DFT results

Within MACE-MPA-0 (machine-learned potential), TiZrPb₂O₆ (space group P4/mmm, #123) is found to have a unit cell volume of 137.0 Å³ and a number of atoms in the cell of 10.

LiNaB₂Cl₈ (space group Amm2, #38) was studied in DFT-PBEsol, where its unit cell volume equals 554.8 Å³ and its number of formula units Z equals 2.

AmCl₃ (space group P6₃/m, #176) was studied in LDA+U, where its unit cell volume (Z = 2) equals 185.8 Å³.

Within r2SCAN+D3(BJ), MgSiSe3 (space group R-3) is found to have a unit-cell volume (hexagonal axes, Z = 6) of 625.9 Å³ and a volume per atom of 20.86 Å³.

Within DFT-r2SCAN, Sc₅Fe₃O₁₂ (space group P31m, #157) is found to have a unit cell volume of 677.4 Å³ and a number of atoms in the cell of 60.

Within DFT-PBEsol, Ba3OS2 (space group P-3m1) is found to have a unit cell volume of 166.7 Å³, a number of formula units Z of 1 and a volume per atom of 27.78 Å³.

AgCo₄Sb₁₂ (space group Im3̄, #204) was studied in DFT (LDA), where its cell volume V equals 715.4 Å³ and its number of atoms in the cell equals 34.

Hg₄SeTe₃ (space group I4̄2m, #121) was studied in PET-MAD-S 1.6 (machine-learned potential), where its conventional cell volume equals 545.0 Å³ and its number of atoms in the cell equals 16.

C₁₅H₁₀ClFO₃S (space group P1̄, #2) was studied in r2SCAN+rVV10, where its unit cell volume (62 atoms) equals 642.9 Å³ and its volume per atom equals 10.37 Å³.

Mn5Ge (space group Cmmm) was studied in DFT-PBEsol (remark: doubtful), where its cell volume equals 133.5 Å³, its number of atoms in the cell equals 12 and its volume per atom equals 11.12 Å³.

Within BEEF-vdW, PdCoSrO₆ (space group P3̄1m, #162) is found to have a unit cell volume of 245.8 Å³ and a number of formula units Z of 2.

Li3Mn4CuP4 (space group Pccm) was studied in DFT-r2SCAN, where its unit-cell volume (Z = 2) equals 378.0 Å³.

Within DFT (LDA), TlKS₃ (space group Cmc2₁, #36) is found to have a unit-cell volume (Z = 4) of 480.4 Å³.

RbBa4Sb3O (space group I4/mcm) was studied in DFT-r2SCAN, where its unit-cell volume equals 1352 Å³ and its number of formula units Z equals 4.

Within DFT-r2SCAN, ZrMgNa₂SeS₃ (space group P1, #1) is found to have a unit cell volume (Z = 2) of 332.0 Å³.

Within PET-OMat-S (machine-learned potential), In₄Bi₃Ni₅ (space group P3m1, #156) is found to have a volume of the unit cell (12 atoms) of 249.1 Å³.

Within DFT-PBEsol, IrCo4 (space group C2/m) is found to have a cell volume V of 111.8 Å³ and a number of atoms in the cell of 10.

Within optB88-vdW, t-ZrO₂ is found to have a unit cell volume of 68.59 Å³ and a number of atoms in the cell of 6.

Within DFT-r2SCAN, GaFe₅Ti₄ (space group P4/mmm, #123) is found to have a unit-cell volume of 124.5 Å³, a number of formula units Z of 1 and a volume per atom of 12.45 Å³.

Within OFR2, B20 FeGe (space group P2₁3, #198) is found to have a conventional cell volume (8 atoms) of 97.76 Å³.

Within DFT-r2SCAN, Rh₂CoW (space group Amm2, #38) is found to have a unit cell volume (16 atoms) of 214.6 Å³.

Within DFT-r2SCAN, WV₃CN₂ (space group Imm2, #44) is found to have a volume of the conventional unit cell (14 atoms) of 139.5 Å³.

beta-LiAl (space group Fd-3m) was studied in DFT-PBEsol, where its cell volume (16 atoms) equals 252.4 Å³.

Mo₂NbTa₃ (space group P4/mmm, #123) was studied in DFT (LDA), where its unit-cell volume (6 atoms) equals 98.75 Å³.

MnHg₂PN₄ (space group Fmm2, #42) was studied in DFT-PBEsol, where its cell volume equals 404.4 Å³ and its number of formula units Z equals 4.

Within DFT (LDA), Zn₄CuAu (space group C2/m, #12) is found to have a unit cell volume (Z = 2) of 156.4 Å³.

Within DFT-r2SCAN, rocksalt AgBr is found to have a conventional cell volume of 193.4 Å³ and a number of atoms in the cell of 8.

Within SevenNet-0 (machine-learned potential), Ga2S2Te (space group I41md) is found to have a unit cell volume (Z = 4) of 542.3 Å³.

Pt₄Dy₃La₂ (space group P2₁/c, #14) was studied in DFT-r2SCAN, where its unit cell volume (18 atoms) equals 437.8 Å³ and its volume per atom equals 24.32 Å³.

WMo2 (space group P-3m1) was studied in DFT-PBEsol, where its volume of the conventional unit cell (3 atoms) equals 46.38 Å³.

CuTlKCl₃ (space group Cmcm, #63) was studied in r2SCAN+rVV10, where its unit cell volume equals 603.8 Å³ and its number of atoms in the cell equals 24.

Within DFT-r2SCAN, TcCuO₄ (space group Cmcm, #63) is found to have a unit-cell volume of 313.0 Å³ and a number of atoms in the cell of 24.